Compound; Space group; System; Method; Remark; Result
α-SnO; -; Ga–Na defect pair (Ga_{Sn}–Na_{Sn}); HSE06; -; "total spin moment for q = 0 0 Bohr magnetons; total spin moment for q = -2 0 Bohr magnetons"
monoclinic ZrO2; P21/c; Si on Zr's site next to Ti on Zr's site; HSE06; "some electrons of Si_Zr–Ti_Zr(-3) may be the host's own; another spin is within 0.1 eV"; total spin moment for q = -3 1 Bohr magnetons
hafnon (HfSiO4); -; N–P defect pair (N_{O}–P_{Si}); HSE06; "N_O–P_Si(+6) may not be converged; the host may rearrange around N_O–P_Si(+6)"; total spin moment for q = +6 0 Bohr magnetons
HfO2; Pca21, No. 29; vacancy–H defect pair (V_{Hf}–H_{i}); HSE06; the host may rearrange around v_Hf–H_i(+1); total spin moment for q = +1 0 Bohr magnetons
monoclinic Ga2O3; -; F–vacancy defect pair (F_{O}–V_{O}); HSE06; -; "total spin moment for q = +3 0 Bohr magnetons; total spin moment for q = +1 0 Bohr magnetons"
cubic CaF2; -; F self-interstitial; HSE06; -; "total spin moment for q = 0 1 Bohr magnetons; total spin moment for q = -1 0 Bohr magnetons"
α-quartz SiO2; P3221, No. 154; Ga–P defect pair (Ga_{Si}–P_{Si}); HSE06; -; "total spin moment for q = +1 1 Bohr magnetons; total spin moment for q = 0 0 Bohr magnetons"
Cu2O; Pn-3m; N on O's site next to N on O's site; HSE06; -; "total spin moment for q = -1 1 Bohr magnetons; total spin moment for q = -2 0 Bohr magnetons"
θ-Al2O3; -; F–H defect pair (F_{O}–H_{i}); HSE06; -; "total spin moment for q = +2 0 Bohr magnetons; total spin moment for q = 0 0 Bohr magnetons; total spin moment for q = -2 0 Bohr magnetons"
hexagonal GaN; -; In–Li defect pair (In_{Ga}–Li_{Ga}); HSE06; another spin is within 0.1 eV; total spin moment for q = +1 3 Bohr magnetons
wurtzite ZnO; -; Ga–Mg defect pair (Ga_{Zn}–Mg_{Zn}); HSE06; -; total spin moment for q = +1 0 Bohr magnetons
diamond-cubic Ge; -; As–vacancy pair (As_{Ge}–V_{Ge}); HSE06; -; "total spin moment for q = 0 1 Bohr magnetons; total spin moment for q = -2 1 Bohr magnetons; total spin moment for q = -3 0 Bohr magnetons"
4H-SiC; P63mc; S on C's site next to interstitial C; HSE06; S_C–C_i(0) has rearranged away from the named sites; total spin moment for q = 0 0 Bohr magnetons
wurtzite AlN; P63mc; Zn on Al's site next to Zn on Al's site; HSE06; -; "total spin moment for q = 0 2 Bohr magnetons; total spin moment for q = -1 1 Bohr magnetons; total spin moment for q = -2 0 Bohr magnetons"